| compound | theory | remark | n-SBH [eV] | p-SBH [eV] |
|---|---|---|---|---|
| hexagonal MoN(10-10)/cubic SiGe(110) interface | r2SCAN+rVV10 with HSE06 band edges | this method failed a lab check: a barrier's change between two metals on one substrate | 0.56 | 0.45 |
| Pnma Ni3B(010) on F-43m BeTe(110) | r2SCAN+rVV10 with HSE06 band edges | this method failed a lab check: a barrier's change between two metals on one substrate | 1.46 | 0.921 |
| 1L-PdSe<sub>2</sub> in contact with Al(111) | r2SCAN+rVV10 with HSE06 band edges | the sheet didn't stay whole; this method failed a lab check: a barrier's change between two contacts, against spectra | 0.87 | 1.375 |
| Fm-3m VN(100) on Fm-3m MgO(100), fit 2 | r2SCAN+rVV10 with HSE06 band edges | this method failed a lab check: a barrier's change between two metals on one substrate | 3.43 | 3.26 |